Formula, Symmetry, Case, Functional, Remark, Result
Al0.375Ga0.625Sb/InAs0.9375Sb0.0625 on InAs(001), -, -, HSE06 + SOC, -, conduction band discontinuity ΔEc (positive if higher in the second layer) -1.22 eV; valence band discontinuity ΔEv (positive if higher in the first layer) 0.369 eV; calculated band gap of the first layer 1.06 eV; calculated band gap of the second layer 0.212 eV
YCo3Al2, P6/mmm, -, DFT (r2SCAN), -, Y 4d PDOS at EF (states/eV/Y atom) 0.37; Co 3d PDOS at EF (states/eV/Co atom) 0.95; Al 3p PDOS at EF (states/eV/Al atom) 0.26
InHCl₄, C2/c, -, r²SCAN+rVV10, -, nearest-neighbour bond length d(H–Cl) 1.56 Å; nearest-neighbour bond length d(In–Cl) 2.51 Å
ordered AgIn₀.₅Al₀.₅Te₂, I4̄, Mg dopant on an In site, hybrid DFT (HSE06), -, ε(0/−) − Ev 0.05 eV; Ec − ε(0/−) 1.48 eV
La₂Ni₁₅Cu₂, R3̄m, -, r²SCAN + SOC, -, magnetocrystalline anisotropy K 0.93 MJ/m³; MAE 0.094 meV per magnetic atom; anisotropy field 7.3 T; magnetic hardness parameter κ 3.38; BH_max limit 20 kJ/m³; μ₀M_spin 0.32 T
Cs₂UTe₃, C2/m, -, r²SCAN+rVV10, -, calculated Eg (direct) 0.73 eV
ordered YSc₀.₅Ga₀.₅N₂, Pmmm, -, PET-MAD-S 1.6 (machine-learned potential), -, "shear modulus (VRH average) 112.4 GPa; VRH Young's modulus 276.0 GPa; polycrystalline Poisson's ratio ν (Hill average) 0.228; speed of sound (longitudinal, polycrystalline) 7.515 km/s; shear sound speed (polycrystalline) 4.463 km/s; ΘD (elastic) 628.7 K"
CoNiCu3, Imm2, -, SOGGA, doubtful: it includes the strain energy of another functional's geometry, enthalpy of formation 0.12 eV per atom